Cs3AcBi2O6 (P-3m1) was studied in r2SCAN+rVV10, where its electron effective mass equals 1.40 m0.

When CaO (phase not stated) is measured, the electron mass is 0.68 m_e (700 to 800 K, polaron, Hall mobility). CsCl-type CaO was studied in SCAN+rVV10, where its electron effective mass equals 0.61 m0.

CaThN2 (I4_1/amd, tetragonal) was studied in r2SCAN, where its electron effective mass equals 0.42 m0.

Na2Ag2NpTe4 (C2/m, monoclinic) was studied in r2SCAN+rVV10, where its electron effective mass equals 4.00 m0.

Within PBEsol, Li2Sc2Se3Te (C2, monoclinic) is found to have an electron effective mass of 1.12 m0.

SrZn2Cl2F4 (Cm, monoclinic) was studied in AM05, where its electron effective mass equals 0.46 m0.

Within r2SCAN+D3(BJ), C12H10Cl2HgN2O4 (P-1, triclinic) is found to have an electron effective mass of 5.37 m0.

Gd3AuO6 (P-1, triclinic) was studied in r2SCAN, where its electron effective mass equals 2.20 m0.

Within r2SCAN, Ga4P2AsSb (P-4m2) is found to have an electron effective mass of 0.09 m0.

Within mTASK, MgSbSe2Br (C2/m, monoclinic) is found to have an electron effective mass of 0.41 m0.

Cs2BrF (P4/nmm, tetragonal) was studied in r2SCAN+rVV10, where its electron effective mass equals 0.46 m0.

Within PBEsol, BaTiF6 (Fm-3m, cubic) (remark: doubtful) is found to have an electron effective mass of 4.80 m0.

SrMoO4 (P2_1/c, monoclinic) was studied in r2SCAN, where its electron effective mass equals 6.40 m0.

Within r2SCAN, CsNdNb2O7 (P4/mmm, tetragonal) is found to have an electron effective mass of 0.53 m0.

Within r2SCAN+U, Ni2Mn3V(PO4)6 (P1, triclinic) is found to have an electron effective mass of 1.30 m0.

InCrF4 (C2/c) was studied in r2SCAN+U, where its electron effective mass equals 1.90 m0.

Within BLYP+D3, delafossite AgInO2 (R-3m) is found to have an electron effective mass of 0.28 m0.

Within r2SCAN+rVV10, Rb4La3USe8 (R-3m) is found to have an electron effective mass of 0.70 m0.

infinite-layer SrCuO2 (P4/mmm, tetragonal) was studied in r2SCAN, where its electron effective mass equals 0.75 m0.

AlVO4 (P6_3mc, hexagonal) was studied in r2SCAN, where its electron effective mass equals 3.90 m0.

Cs2NaCoC6N6 (Fm-3m, cubic) (under biaxial strain of +3.6% in the (001) plane, other dimensions fixed) was studied in HSE06 (remark: doubtful), where its electron effective mass equals 5.93 m0.

Within rVV10, SnAs2O6F2 (P-3m1) is found to have an electron effective mass of 0.40 m0.

Within r2SCAN+rVV10, Cs3TeSe (P-6, hexagonal) is found to have an electron effective mass of 0.43 m0.

K3TeO3F3 (R3, rhombohedral) was studied in MS0, where its electron effective mass equals 0.82 m0.